Simulation summary

formula; symmetry; theory; result
CrMnCa2O6; P-1; r²SCAN+U; cell volume (Z = 2) 208.0 Å³
TmHCl2; P6_3/mmc; optB86b-vdW; unit-cell volume (Z = 2) 149.4 Å³
Ba2Pt12Ga7; P-6; r²SCAN; "cell volume V 367.9 Å³; number of formula units Z 1"
LiNbO3-type lead nickelate; -; r²SCAN; "cell volume V (hexagonal axes) 350.7 Å³; number of atoms in the cell 30"